Simulation summary

r2SCAN run on Sr2MnN3 in Cmcm finished: cell volume = 388.1 Å³, number of formula units Z = 4
LDA run on GaBNAs in P-6m2 finished: volume of the unit cell = 62.07 Å³, number of formula units Z = 1
PBEsol run on Ti-Fe-Co-Ga compound TiFeCoGa in F-43m finished: volume of the conventional unit cell = 188.5 Å³, number of atoms in the cell = 16, volume per atom = 11.78 Å³
PBE run on AgGaSeS in I212121 finished: unit-cell volume (Z = 4) = 381.1 Å³
B3LYP run on Zn16O15S in Cm finished: unit cell volume (Z = 2) = 811.5 Å³
r²SCAN+D3 run on RbClO3 in R3m finished: unit cell volume (hexagonal axes) = 252.4 Å³, number of formula units Z = 3
HSE06 run on RbTlO2 in R-3m finished: unit cell volume (hexagonal axes) = 199.9 Å³, number of formula units Z = 3
r2SCAN run on indium aluminum selenide (InAlSe3) in R-3 finished: cell volume (hexagonal axes, Z = 6) = 692.4 Å³
PBEsol run on calcium magnesium antimonide (CaMg2Sb2) in P-3m1 finished: unit-cell volume = 139.3 Å³, number of atoms in the cell = 5
PBEsol run on titanium rhodium boride (Ti2Rh6B) in Fm-3m finished: unit cell volume = 473.8 Å³, number of atoms in the cell = 36, volume per atom = 13.16 Å³
MACE-MPA-0 (machine-learned potential) run on sodium thallium tantalum selenide (Na2TlTaSe4) in I-42m finished: cell volume V = 462.7 Å³, number of atoms in the cell = 16, volume per atom = 28.92 Å³
MACE-MPA-0 (machine-learned potential) run on barium indium tin hydride (BaInSnH) in P3m1 finished: conventional cell volume = 106.2 Å³, number of formula units Z = 1
LDA run on Ni-Al compound Ni2Al5 in I4/mmm finished: cell volume V (Z = 2) = 187.8 Å³
r²SCAN+rVV10 run on ferberite (FeWO4) finished: unit cell volume = 130.3 Å³, number of atoms in the cell = 12
rVV10 run on MgPd5Sn in P4/mmm finished: volume of the unit cell = 124.2 Å³, number of atoms in the cell = 7
rVV10 run on ScSb3Se2Te4 in Pm finished: cell volume = 315.9 Å³, number of formula units Z = 1